D019 Mg3Cd
functional: DFT-r2SCAN
volume: 21.3 Å³/atom

vacancy-ordered double perovskite potassium hexabromoplatinate(IV)
functional: DFT-r2SCAN
net magnetic moment: 0.00 μB/atom

tantalum nickel phosphide (TaNiP2) in No. 62
functional: DFT-r2SCAN
calculated band gap: 0.00 eV

zinc-blende cadmium sulfide, ε_biax = +2.4% in the (001) plane, all other strains zero
functional: DFT-PBEsol
remark: doubtful
calculated band gap: 0.86 eV
measured: unstrained CdS (sphalerite, F-43m): band gap = 2.42 eV (298 K)